Simulation summary

At the DFT-PBEsol level, MgBe2SeS2 (Cc) (-1.2% uniaxial strain along [001]) shows a volume of 17.5 Å³/atom. According to r2SCAN+rVV10, monoclinic ScAt<sub>3</sub> (C2/m, No. 12) (remark: One compound that might be among its lowest competing phases, Sc12At25 (structure by analogy, space group P-1, with 74 atoms in its primitive cell), went uncalculated, so the energy above the hull may be too low) has an energy above hull of 0.0 meV/atom. At the DFT-HSE06 level, a (110) slab of tetragonal TiNiAg (I4mm, No. 107) (d<sub>slab</sub> = 8.9 Å) shows a calculated band gap of 0.00 eV. At the r2SCAN+D3(BJ)-ATM level, the point defect Se<sub>As</sub> (site 1 of 2) in orthorhombic Ga<sub>4</sub>As<sub>3</sub>Sb (Pmm2, No. 25) (substituted fraction x = 1/12) (remark: doubtful) shows a substitution energy of 0.58 eV. According to PET-OMAD-S (machine-learned potential), orthorhombic TiMoRuIr<sub>5</sub> (Pmm2, No. 25) (remark: without LO-TO splitting) has a highest zone-center phonon frequency of 260 cm-1. At the DFT-PBEsol level, CaAu2AgZn2 (P-3m1) (-2% biaxial strain in the (0001) plane) shows a volume of 18.3 Å³/atom. At the DFT-HSE06 level, ν-europium orthoborate shows a calculated least direct gap of 2.85 eV. According to r2SCAN+rVV10, BaNbO<sub>3</sub> (100) [Pm-3m] grown on InP (100) [F-43m], fit 2 (remark: this method failed a lab check: work of separation) has a work of separation of 1.35 J/m².